Simulation summary

tetragonal Ti₃HfBa₄O₁₂ in I4mm, no. 107
functional: r²SCAN
maximum clamped-ion Pockels coefficient: 1.13 pm/V

tetragonal NbKO₃ in P4mm, no. 99
functional: r²SCAN
maximum clamped-ion Pockels coefficient: 3.18 pm/V